{"formula": "YScRu", "sg": "P-62m, no. 189", "xc": "DFT-r2SCAN", "stiffness matrix element C11 [GPa]": 135, "stiffness matrix element C12 [GPa]": 71.8, "stiffness matrix element C13 [GPa]": 81.4, "stiffness matrix element C33 [GPa]": 119, "stiffness matrix element C44 [GPa]": 37.7}
{"formula": "C20H17NO8S2", "sg": "P1, no. 1", "xc": "r2SCAN+rVV10", "stiffness matrix element C24 [GPa]": 1.0, "stiffness matrix element C25 [GPa]": -3.5, "stiffness matrix element C26 [GPa]": -2.2, "stiffness matrix element C34 [GPa]": -1.5, "stiffness matrix element C35 [GPa]": -0.4, "stiffness matrix element C36 [GPa]": 3.1}
{"formula": "Nb5W4", "sg": "I4/mmm, no. 139", "xc": "DFT-r2SCAN", "stiffness matrix element C11 [GPa]": 355, "stiffness matrix element C12 [GPa]": 164, "stiffness matrix element C13 [GPa]": 161, "stiffness matrix element C33 [GPa]": 378, "stiffness matrix element C44 [GPa]": 54.3, "stiffness matrix element C66 [GPa]": 51.5}
{"formula": "C12H10Br4Hg2N4", "sg": "P-1, no. 2", "xc": "r2SCAN+rVV10", "stiffness matrix element C24 [GPa]": 2.6, "stiffness matrix element C25 [GPa]": -1.4, "stiffness matrix element C26 [GPa]": -7.5, "stiffness matrix element C34 [GPa]": 1.1, "stiffness matrix element C35 [GPa]": -7.5, "stiffness matrix element C36 [GPa]": -0.2}
{"formula": "Co2Ni6Ir", "sg": "C2/m, no. 12", "xc": "DFT-r2SCAN", "stiffness matrix element C46 [GPa]": 10.8}
{"formula": "Sr2InWO6", "sg": "P21/c", "xc": "r2SCAN+U", "stiffness matrix element C46 [GPa]": -0.7}
{"formula": "CsS3", "sg": "P-1, no. 2", "xc": "r2SCAN+rVV10", "stiffness matrix element C24 [GPa]": 1.1, "stiffness matrix element C25 [GPa]": 1.4, "stiffness matrix element C26 [GPa]": 1.8, "stiffness matrix element C34 [GPa]": -1.7, "stiffness matrix element C35 [GPa]": -1.7, "stiffness matrix element C36 [GPa]": -1.2}
{"formula": "SrCa2LaRu", "sg": "P4/mmm, no. 123", "xc": "DFT-r2SCAN", "stiffness matrix element C11 [GPa]": 43.2, "stiffness matrix element C13 [GPa]": 23.7, "stiffness matrix element C33 [GPa]": 74.2, "stiffness matrix element C44 [GPa]": 18.7, "stiffness matrix element C66 [GPa]": 8.0}
{"formula": "Ca3Sb2", "sg": "Pnma", "xc": "r2SCAN+rVV10", "stiffness matrix element C11 [GPa]": 63.0, "stiffness matrix element C12 [GPa]": 30.5, "stiffness matrix element C13 [GPa]": 19.7, "stiffness matrix element C22 [GPa]": 78.1, "stiffness matrix element C23 [GPa]": 25.0, "stiffness matrix element C33 [GPa]": 66.3}
{"formula": "CsB9H14", "sg": "P-1, no. 2", "xc": "DFT-r2SCAN", "stiffness matrix element C44 [GPa]": 6.9, "stiffness matrix element C55 [GPa]": 2.5, "stiffness matrix element C66 [GPa]": 5.2, "stiffness matrix element C14 [GPa]": 0.3, "stiffness matrix element C15 [GPa]": 2.4, "stiffness matrix element C16 [GPa]": 0.3}
{"formula": "Ta6Nb5", "sg": "C2/m, no. 12", "xc": "DFT-r2SCAN", "stiffness matrix element C46 [GPa]": -3.9}
{"formula": "FeCoSn4", "sg": "I422, no. 97", "xc": "DFT-r2SCAN", "stiffness matrix element C11 [GPa]": 169, "stiffness matrix element C12 [GPa]": 25.2, "stiffness matrix element C13 [GPa]": 44.1, "stiffness matrix element C33 [GPa]": 174, "stiffness matrix element C44 [GPa]": 38.7, "stiffness matrix element C66 [GPa]": 59.4}
{"formula": "YBiRuO6", "sg": "P-31c", "xc": "DFT-r2SCAN", "stiffness matrix element C11 [GPa]": 224, "stiffness matrix element C12 [GPa]": 89.1, "stiffness matrix element C13 [GPa]": 73.6, "stiffness matrix element C33 [GPa]": 108, "stiffness matrix element C44 [GPa]": 80.9, "stiffness matrix element C15 [GPa]": 6.1}
{"formula": "Cu2Nb8O21", "sg": "C2/m, no. 12", "xc": "DFT-r2SCAN", "stiffness matrix element C11 [GPa]": 323, "stiffness matrix element C12 [GPa]": 158, "stiffness matrix element C13 [GPa]": 186, "stiffness matrix element C22 [GPa]": 463, "stiffness matrix element C23 [GPa]": 100, "stiffness matrix element C33 [GPa]": 357}
{"formula": "Pd4Zn3", "sg": "R-3, no. 148", "xc": "DFT-r2SCAN", "remark": "elastically unstable", "stiffness matrix element C11 [GPa]": 235, "stiffness matrix element C12 [GPa]": 147, "stiffness matrix element C13 [GPa]": 108, "stiffness matrix element C33 [GPa]": 264, "stiffness matrix element C44 [GPa]": 8.6, "stiffness matrix element C14 [GPa]": -28.5}
{"formula": "BaSr3In2", "sg": "Pmc21", "xc": "DFT-r2SCAN", "stiffness matrix element C44 [GPa]": 6.6, "stiffness matrix element C55 [GPa]": 11.9, "stiffness matrix element C66 [GPa]": 16.3}
{"formula": "Li2CaHfF8", "sg": "I-4", "xc": "DFT-r2SCAN", "stiffness matrix element C11 [GPa]": 128, "stiffness matrix element C12 [GPa]": 53.0, "stiffness matrix element C13 [GPa]": 59.3, "stiffness matrix element C33 [GPa]": 152, "stiffness matrix element C44 [GPa]": 37.4, "stiffness matrix element C66 [GPa]": 21.8}
{"formula": "Pt3Si", "sg": "Pnma, no. 62", "xc": "DFT-r2SCAN", "stiffness matrix element C44 [GPa]": 63.1, "stiffness matrix element C55 [GPa]": 42.3, "stiffness matrix element C66 [GPa]": 55.4}
{"formula": "MnPdAsO6", "sg": "C2/c, no. 15", "xc": "r2SCAN+U", "remark": "elastically unstable", "stiffness matrix element C11 [GPa]": 386, "stiffness matrix element C12 [GPa]": 141, "stiffness matrix element C13 [GPa]": 99.9, "stiffness matrix element C22 [GPa]": 347, "stiffness matrix element C23 [GPa]": 100, "stiffness matrix element C33 [GPa]": 216}
{"formula": "Ti6InAl5", "sg": "Immm, no. 71", "xc": "DFT-r2SCAN", "stiffness matrix element C44 [GPa]": 114, "stiffness matrix element C55 [GPa]": 74.7, "stiffness matrix element C66 [GPa]": 114}
{"formula": "PrNiC2", "sg": "Amm2", "xc": "DFT-r2SCAN", "stiffness matrix element C44 [GPa]": 122, "stiffness matrix element C55 [GPa]": 91.5, "stiffness matrix element C66 [GPa]": 76.2}
{"formula": "NaCaSiO3(OH)", "sg": "P21", "xc": "DFT-r2SCAN", "stiffness matrix element C46 [GPa]": 5.8}
{"formula": "Ca2Pt3AgGa4", "sg": "P-4m2, no. 115", "xc": "DFT-r2SCAN", "stiffness matrix element C11 [GPa]": 117, "stiffness matrix element C12 [GPa]": 80.5, "stiffness matrix element C13 [GPa]": 105, "stiffness matrix element C33 [GPa]": 136, "stiffness matrix element C44 [GPa]": 29.4, "stiffness matrix element C66 [GPa]": 17.5}
{"formula": "SrZn2GeSi", "sg": "I4mm, no. 107", "xc": "DFT-r2SCAN", "stiffness matrix element C11 [GPa]": 124, "stiffness matrix element C12 [GPa]": 34.1, "stiffness matrix element C13 [GPa]": 39.6, "stiffness matrix element C33 [GPa]": 129, "stiffness matrix element C44 [GPa]": 39.3, "stiffness matrix element C66 [GPa]": 35.4}
{"formula": "VW3Mo2", "sg": "Cmmm, no. 65", "xc": "DFT-r2SCAN", "stiffness matrix element C11 [GPa]": 459, "stiffness matrix element C12 [GPa]": 178, "stiffness matrix element C13 [GPa]": 221, "stiffness matrix element C22 [GPa]": 501, "stiffness matrix element C23 [GPa]": 176, "stiffness matrix element C33 [GPa]": 447}
{"formula": "Sc3CuAu2", "sg": "P4/mmm", "xc": "DFT-r2SCAN", "stiffness matrix element C11 [GPa]": 152, "stiffness matrix element C12 [GPa]": 84.1, "stiffness matrix element C13 [GPa]": 90.0, "stiffness matrix element C33 [GPa]": 147, "stiffness matrix element C44 [GPa]": 55.3, "stiffness matrix element C66 [GPa]": 55.1}
{"formula": "CoGa4", "sg": "R-3m, no. 166", "xc": "DFT-r2SCAN", "stiffness matrix element C11 [GPa]": 148, "stiffness matrix element C12 [GPa]": 58.0, "stiffness matrix element C13 [GPa]": 27.1, "stiffness matrix element C33 [GPa]": 181, "stiffness matrix element C44 [GPa]": 40.3, "stiffness matrix element C14 [GPa]": 17.2}
{"formula": "B3AsO6", "sg": "C2", "xc": "DFT-r2SCAN", "stiffness matrix element C46 [GPa]": -6.0}
{"formula": "CuInAl4S8", "sg": "R3m", "xc": "DFT-r2SCAN", "stiffness matrix element C11 [GPa]": 161, "stiffness matrix element C12 [GPa]": 60.5, "stiffness matrix element C13 [GPa]": 51.1, "stiffness matrix element C33 [GPa]": 181, "stiffness matrix element C44 [GPa]": 39.6, "stiffness matrix element C14 [GPa]": 18.1}
{"formula": "Y2CoCu3Ga4", "sg": "P-4m2", "xc": "DFT-r2SCAN", "stiffness matrix element C11 [GPa]": 171, "stiffness matrix element C12 [GPa]": 50.9, "stiffness matrix element C13 [GPa]": 84.0, "stiffness matrix element C33 [GPa]": 160, "stiffness matrix element C44 [GPa]": 57.3, "stiffness matrix element C66 [GPa]": 48.2}
{"formula": "Fe5Sn", "sg": "C2/m", "xc": "DFT-r2SCAN", "stiffness matrix element C46 [GPa]": 20.1}
{"formula": "TlLa5S8", "sg": "I-4, no. 82", "xc": "DFT-r2SCAN", "stiffness matrix element C16 [GPa]": -8.1}